Computed values

At the r2SCAN+rVV10 level, GeVTe$_{3}$ (space group P$\bar{1}$, no. 2) shows an absolute local spin moment on V including SOC of 2.03 Bohr magnetons.

At the r2SCAN with HSE06's shift level, melt-quenched amorphous Se-Ge-Si (36 at.% Ge and 27 at.% Si, balance Se) (remark: a learned potential made the glass; this method failed a lab check: Tauc gap, between like materials) shows a calculated Tauc band gap of 0.969 eV.

At the r2SCAN+rVV10 level, SrLaCuSe2S (space group Cmcm) shows a V$_{zz}$(Se) of 11.6 ×10²¹ V/m², a Se quadrupolar asymmetry parameter η$_{Q}$ of 0.28, a V$_{zz}$(S) of 6.37 ×10²¹ V/m², a S quadrupolar asymmetry parameter η$_{Q}$ of 0.73, an absolute value of the nuclear quadrupole coupling constant of sulfur of 10.7 MHz and a highest pure quadrupole resonance frequency of sulfur of 5.80 MHz.

According to r2SCAN, CrCsH$_{3}$ (space group P6$_{3}$/mmc, no. 194) has a V$_{zz}$(Cs) of 7.19 ×10²¹ V/m², a Cs quadrupolar asymmetry parameter η$_{Q}$ of 0.02, an absolute value of the nuclear quadrupole coupling constant of cesium of 0.596 MHz, a highest pure quadrupole resonance frequency of cesium of 0.128 MHz, a V$_{zz}$(Cr) of -5.21 ×10²¹ V/m² and a Cr quadrupolar asymmetry parameter η$_{Q}$ of 0.00.